First-principles data

| Formula | Space group | Functional | Result |
|---|---|---|---|
| Sc₂ZnSi₂ | P4/mbm | r2SCAN | conventional cell volume 171.9 Å³; number of atoms in the cell 10 |
| Sr₄Bi₂O | I4/mmm | r2SCAN | conventional cell volume 442.8 Å³; number of atoms in the cell 14 |
| wurtzite cadmium telluride | - | PBE+D3 | conventional cell volume 139.9 Å³; number of atoms in the cell 4; volume per atom 34.98 Å³ |
| AsSeCl | C2/m | r2SCAN+D3(BJ) | conventional cell volume 295.2 Å³; number of formula units Z 4 |
| MgAg2TiSe4 | I-4 | PBEsol | conventional cell volume 404.2 Å³; number of atoms in the cell 16 |
| BaHfSe2S | Pnma | r2SCAN+rVV10 | conventional cell volume (Z = 4) 526.8 Å³ |
| Ca2Ni12As4P3 | P-6 | PBE | conventional cell volume 279.5 Å³; number of atoms in the cell 21 |
| Sn₃Ge₄Se₇ | C2/m | PBE | conventional cell volume (Z = 2) 694.4 Å³ |
| SrLa₄Mg₅ | P4/mmm | r2SCAN | conventional cell volume 326.0 Å³; number of atoms in the cell 10; volume per atom 32.60 Å³ |
| Pd₂In₂O₇ pyrochlore | - | r2SCAN+rVV10 | conventional cell volume 975.0 Å³; number of atoms in the cell 88; volume per atom 11.08 Å³ |
| Si2CO2 | R3m | r2SCAN+rVV10 | conventional cell volume (hexagonal axes, 15 atoms) 146.1 Å³; volume per atom 9.740 Å³ |
| CoMoN₂ | P6₃/mmc | r2SCAN | conventional cell volume 76.32 Å³; number of formula units Z 2 |
| CaCo2B2 | Fddd | r2SCAN | conventional cell volume (40 atoms) 477.2 Å³ |
| LiSr₂CuP₂ | P6̄m2 | r2SCAN | conventional cell volume (Z = 1) 128.0 Å³ |
| NbPtAl | Cmcm | r2SCAN | conventional cell volume (24 atoms) 377.0 Å³; volume per atom 15.71 Å³ |
| Zr₁₀Ir₃Pt₃ | P6̄2m | r2SCAN | conventional cell volume 313.4 Å³; number of formula units Z 1; volume per atom 19.59 Å³ |
| CaCrCl₄ | I4/mcm | r2SCAN+U+rVV10 | conventional cell volume (Z = 4) 560.4 Å³ |
| PtCu | Pmmn | r2SCAN | conventional cell volume 55.18 Å³; number of formula units Z 2 |
| Mg₂Rh₃Al₅ | C2/c | r2SCAN | conventional cell volume (40 atoms) 616.4 Å³ |
| Mo₃O₅Se₄ | Amm2 | rev-vdW-DF2 | conventional cell volume (Z = 2) 506.6 Å³ |
| MgAl₂ON₂HF | P3̄m1 | r2SCAN+rVV10 | conventional cell volume 165.0 Å³; number of formula units Z 2 |
| Sc₄SiTe₃ | P2/c | r2SCAN | conventional cell volume (Z = 2) 391.2 Å³ |
| thortveitite-type magnesium diphosphate | - | r2SCAN | conventional cell volume 233.4 Å³; number of atoms in the cell 22; volume per atom 10.61 Å³ |
| rock-salt TaC | Fm-3m | r2SCAN | conventional cell volume 88.88 Å³; number of formula units Z 4 |